DFT (r2SCAN) predicts that orthorhombic VMo (Imma, #74) has a mean Bader basin volume (V) of 11.2 Å³ and a mean Bader basin volume (Mo) of 17.5 Å³. DFT (r2SCAN) gives CoRhAs (F-43m) a mean Bader basin volume (Co) of 11.7 Å³, a mean Bader basin volume (Rh) of 17.0 Å³ and a mean Bader basin volume (As) of 14.4 Å³.